Computed values

WNbMo2 in Fm-3m was studied in r²SCAN (remark: doubtful), where its density of states within about 0.2 eV of the Fermi energy equals 0.443 states/eV per atom and its ⟨vF⟩ equals 7.279 10⁵ m/s.
Within PBE+SOC, CHfNZr in P4/mmm (keeping the TiHfCN lattice) is found to have a density of states within about 0.2 eV of the Fermi energy of 0.217 states/eV per atom and a ⟨vF⟩ of 8.843 10⁵ m/s.
AlCu in P63/mmc was studied in DFT-LDA, where its density of states within about 0.2 eV of the Fermi energy equals 0.311 states/eV per atom and its ⟨vF⟩ equals 7.314 10⁵ m/s.
GeSiV in I4mm was studied in r²SCAN, where its density of states within about 0.2 eV of the Fermi energy equals 0.396 states/eV per atom and its ⟨vF⟩ equals 5.243 10⁵ m/s.
hexagonal close-packed La ((10-10) biaxial strain, ε = -0.75%) was studied in revTPSS, where its density of states within about 0.2 eV of the Fermi energy equals 1.831 states/eV per atom.
Within GGA-PBEsol, B2SiTa in R-3m (keeping the TaSiC2 lattice) is found to have a density of states within about 0.2 eV of the Fermi energy of 0.481 states/eV per atom, a ⟨vF⟩ of 5.898 10⁵ m/s, a polarization-averaged intraband plasma energy of 7.216 eV, an ωp (basal plane) of 7.368 eV, a Drude ħω_p (c-axis component) of 6.902 eV and a ρ × λ (directional average) of 6.374 10⁻¹⁶ Ω m².
Within GGA-PBEsol, CsCl-type AuLi in Pm-3m (keeping the AuZn lattice) is found to have a density of states within about 0.2 eV of the Fermi energy of 0.240 states/eV per atom, a ⟨vF⟩ of 11.09 10⁵ m/s, a c11 of 46.73 GPa, a c12 of 54.99 GPa and a c44 of 40.19 GPa.
Within PW91, Ni3Pd in P4/mmm is found to have a density of states within about 0.2 eV of the Fermi energy of 1.640 states/eV per atom, a ⟨vF⟩ of 2.293 10⁵ m/s, a spin polarization P close to the Fermi level of -74.69 % and a largest on-site spin moment of 0.685 Bohr magnetons.